Simulation summary

According to r2SCAN, Mg2Ag5In3 (C2/m) has a distance to the convex hull of 70 meV/atom, a cohesive energy (E_coh) of 2.57 eV/atom, a Fermi-level density of states of 0.28 per eV per atom, a bare electronic specific heat coefficient γ of 6.6 mJ/(mol K²) and a ρ of 7.62 g/cc.
According to r2SCAN, Pt3Pd3Ti2 (P63/mmc, no. 194) has a distance to the convex hull of 0.0 meV/atom, a cohesive energy (E_coh) of 5.66 eV/atom, a Fermi-level density of states of 0.23 per eV per atom, a bare electronic specific heat coefficient γ of 4.40 mJ/(mol K²), a ρ of 13.94 g/cc and a formation energy with SOC of -0.815 eV/atom.
At the r2SCAN+U level, Cu3SnO4 (I-42m) shows a distance to the convex hull of 272 meV/atom, a Fermi-level density of states of 0.19 per eV per atom, a bare electronic specific heat coefficient γ of 3.60 mJ/(mol K²), a ρ of 6.06 g/cc and a formation energy with SOC of -0.882 eV/atom.
At the r2SCAN level, RhNi2Sr (R-3m, no. 166) shows a distance to the convex hull of 48 meV/atom, a cohesive energy (E_coh) of 4.22 eV/atom, a Fermi-level density of states of 1.57 per eV per atom, a bare electronic specific heat coefficient γ of 14.84 mJ/(mol K²) and a ρ of 6.63 g/cc.
At the r2SCAN level, Ce5Sm3N8 (R-3m) shows a distance to the convex hull of 2 meV/atom, a Fermi-level density of states of 0.70 per eV per atom, a bare electronic specific heat coefficient γ of 26.4 mJ/(mol K²), a ρ of 8.07 g/cc and a total magnetization excluding the 4f moments of samarium of 0.00 μB per formula unit.
At the r2SCAN level, CoZrHf (Fmmm, no. 69) shows a distance to the convex hull of 87 meV/atom, a cohesive energy (E_coh) of 5.78 eV/atom, a Fermi-level density of states of 0.74 per eV per atom, a bare electronic specific heat coefficient γ of 5.22 mJ/(mol K²), a ρ of 9.96 g/cc and a formation energy with SOC of -0.193 eV/atom.
According to r2SCAN, AlZn17Y (R3m, no. 160) has a distance to the convex hull of 38 meV/atom, a cohesive energy (E_coh) of 1.83 eV/atom, a Fermi-level density of states of 0.22 per eV per atom, a bare electronic specific heat coefficient γ of 9.9 mJ/(mol K²) and a ρ of 6.97 g/cc.
At the r2SCAN level, Al3Hf2Mg (P63/mmc, no. 194) shows a distance to the convex hull of 67 meV/atom, a cohesive energy (E_coh) of 4.55 eV/atom, a Fermi-level density of states of 0.50 per eV per atom, a bare electronic specific heat coefficient γ of 7.14 mJ/(mol K²), a ρ of 7.12 g/cc and a formation energy with SOC of -0.351 eV/atom.
According to r2SCAN+rVV10, PaH2I2 (R-3m, no. 166) has a distance to the convex hull of 0.0 meV/atom, a cohesive energy (E_coh) of 3.76 eV/atom, a Fermi-level density of states of 0.11 per eV per atom, a bare electronic specific heat coefficient γ of 1.35 mJ/(mol K²), a ρ of 7.11 g/cc and a formation energy with SOC of -0.862 eV/atom.
According to r2SCAN, Ti3Mn2Si3 (Cmcm) has a distance to the convex hull of 86 meV/atom, a cohesive energy (E_coh) of 4.93 eV/atom, a Fermi-level density of states of 0.69 per eV per atom, a bare electronic specific heat coefficient γ of 13.04 mJ/(mol K²) and a ρ of 4.87 g/cc.
According to r2SCAN, Ga9Rh4Sc11 (Cmmm, no. 65) has a distance to the convex hull of 23 meV/atom, a cohesive energy (E_coh) of 4.62 eV/atom, a Fermi-level density of states of 0.50 per eV per atom, a bare electronic specific heat coefficient γ of 28.1 mJ/(mol K²) and a ρ of 5.83 g/cc.
At the r2SCAN level, Pd2CeSi2 (I4/mmm, no. 139) shows a distance to the convex hull of 0.0 meV/atom, a cohesive energy (E_coh) of 5.24 eV/atom, a Fermi-level density of states of 0.63 per eV per atom, a bare electronic specific heat coefficient γ of 7.40 mJ/(mol K²) and a ρ of 7.66 g/cc. Experimentally, it has a Sommerfeld coefficient of 130 mJ/(mol K²).
According to r2SCAN, AlCa (Pmmn, no. 59) has a distance to the convex hull of 0.0 meV/atom, a cohesive energy (E_coh) of 3.13 eV/atom, a Fermi-level density of states of 0.46 per eV per atom, a bare electronic specific heat coefficient γ of 2.14 mJ/(mol K²) and a ρ of 2.13 g/cc.
At the r2SCAN level, Sn4PdCa (Cmmm, no. 65) shows a distance to the convex hull of 98 meV/atom, a cohesive energy (E_coh) of 3.56 eV/atom, a Fermi-level density of states of 0.37 per eV per atom, a bare electronic specific heat coefficient γ of 5.28 mJ/(mol K²), a ρ of 6.70 g/cc and a formation energy with SOC of -0.357 eV/atom.
At the r2SCAN level, RhCo2Si2 (P4/mbm, no. 127) shows a distance to the convex hull of 129 meV/atom, a cohesive energy (E_coh) of 5.26 eV/atom, a Fermi-level density of states of 0.64 per eV per atom, a bare electronic specific heat coefficient γ of 7.50 mJ/(mol K²) and a ρ of 8.11 g/cc.
At the r2SCAN level, BaMg3Zn2 (C2/m) shows a distance to the convex hull of 17 meV/atom, a cohesive energy (E_coh) of 1.82 eV/atom, a Fermi-level density of states of 0.61 per eV per atom, a bare electronic specific heat coefficient γ of 8.58 mJ/(mol K²) and a ρ of 3.67 g/cc.